DFT results

1. vertical PtSeS/WTe2 heterostructure of monolayers: HSE06 with r2SCAN's spin-orbit shift (remark: unreliable, as it has next to no gap) theoretical energy gap of WTe2 1.14 eV, theoretical energy gap of PtSeS 2.11 eV
2. CaGaGe in P63/mmc: r²SCAN Tc assuming an effective Coulomb repulsion μ* of 0.10 4.6 K, Tc assuming an effective Coulomb repulsion μ* of 0.16 2.8 K
3. Cu3NbO4 in I-42m: r²SCAN Cu 3d partial density of states at the Fermi level per eV per Cu atom 0.079, Nb 4d partial density of states at the Fermi level per eV per Nb atom 0.004, O 2p partial density of states at the Fermi level per eV per O atom 0.015
4. Fm-3m TaC(100) on P4mm PbTiO3(100): r2SCAN+rVV10 (remark: this method failed a lab check: work of separation) separation work 1.60 J m-2
5. Mn2Ga2Sn in C2/m: r²SCAN Mn 3d partial density of states at the Fermi level per eV per Mn atom 0.45, Ga 4s partial density of states at the Fermi level per eV per Ga atom 0.050, Ga 4p partial density of states at the Fermi level per eV per Ga atom 0.18, Sn 5s partial density of states at the Fermi level per eV per Sn atom 0.033, Sn 5p partial density of states at the Fermi level per eV per Sn atom 0.19
6. wurtzite InAs in P63mc: r²SCAN (remark: doubtful: two programs disagree under PBEsol) average linear thermal expansion coefficient at room temperature 5.237 ×10⁻⁶ K⁻¹ [experimental value: InAs (F-43m): linear thermal expansion coefficient 4.68 10⁻⁶/K]
7. K2Zn(NH2)4 in P-1: r2SCAN+rVV10 heat of formation -0.44 eV atom⁻¹
8. Ru3Ag2NiAl2 in P4/mmm: r²SCAN net spin moment 0.56 μB/atom
9. MgAuO2 in Cmmm, T = 600 K: r²SCAN third- to second-order force ratio F3/F2 in percent at classical thermal displacements 22, four-phonon scattering as a percentage of all scattering of heat-carrying phonons 14, wave-like tunneling share of κL in percent 6
10. chalcopyrite ZnGeAs2: r²SCAN upper limit of the phonon spectrum 283 cm⁻¹, highest zone-center longitudinal optical phonon frequency 283 cm⁻¹, arithmetic mean of the phonon frequencies 177 cm⁻¹, Debye temperature from the mean phonon frequency 339 K, width of the largest phonon bandgap 0 cm⁻¹, zero-point vibrational energy (ZPVE) 32.8 meV per atom [experimental value: Debye temperature 263 K (from elastic constants)]
11. Y6Pd30Bi4H in P-6m2, without spin polarization: r²SCAN atomic volume 16.9 Å³/atom
12. LaPd2Ag in Pmmn: r²SCAN wavelength of the reflectance dip 470 nm, dip reflectance 42 %
13. ZnGa4Al in C2/c: r²SCAN Fermi-level density of states 0.36 per eV per atom
14. LaAu2Al in Pnma: r²SCAN minimum Au–Al interatomic distance 2.65 Å, minimum La–Au interatomic distance 3.12 Å
15. Rb3Ca2Br6F in I4/mmm: r2SCAN+rVV10 shifted to the HSE06 gap ordinary-ray index of refraction at a wavelength of 589 nm 1.68, refractive index along the c axis at 589 nm 1.66
16. β-Ga1.75Al0.25O3/β-Al0.25In0.25Ga1.5O3 interface, coherently strained to (001)-oriented β-Ga1.75Al0.25O3: a dielectric-dependent hybrid with spin–orbit coupling (remark: this method failed a lab check: barrier for holes) valence band offset (β-Ga1.75Al0.25O3 relative to β-Al0.25In0.25Ga1.5O3) 0.001 eV
17. LiYS2 in I41/amd, +1.6% (001) biaxial strain, out-of-plane dimension fixed: r²SCAN elastic strain energy 5.935 meV per atom, average in-plane normal stress (+ tensile, − compressive) 2.756 GPa
18. NiV2O4(SeO3)2 in P-1: r2SCAN+U O 2p electron count per atom (filled states) 4.8, occupied O 2p band centre relative to the VBM -2.92 eV
19. fcc Pt: MS-B86bl DOS near EF (about ±0.4 eV) 1.470 states/eV per atom
20. Ra2VSi2O8 in P4bm: r2SCAN+U V 3d electron count per atom (filled states) 3.0, occupied V 3d band centre relative to the VBM -3.53 eV, Si 3p electron count per atom (filled states) 0.9, occupied Si 3p band centre relative to the VBM -5.39 eV, O 2p electron count per atom (filled states) 5.2, occupied O 2p band centre relative to the VBM -3.78 eV
21. ThOHI in R-3m: MACE-MPA-0+D3(BJ) (machine-learned potential) atomic volume 20.6 Å³/atom
22. GaN/AlN interface, coherently strained to (0001)-oriented Al0.5Ga0.5N: HSE06 with spin–orbit coupling (remark: this method failed a lab check: barrier for holes) valence band offset (GaN relative to AlN) 0.682 eV [experimental value: the interface of AlN with GaN: valence band offset 0.6 eV (GaN's edge is the higher, film, GaN/AlN order, SiC or Al2O3 substrate, XPS)]
23. AuCl3 in P21/c: HSE06+D3 heat of formation -0.31 eV atom⁻¹ [experimental value: formation enthalpy -28.1 kcal/mol (298 K)]
24. WMo2S5Te in P3m1, +1% biaxial strain in the (0001) plane, other dimensions held: LDA elastic strain energy 3.138 meV per atom, average in-plane normal stress (+ tensile, − compressive) 2.724 GPa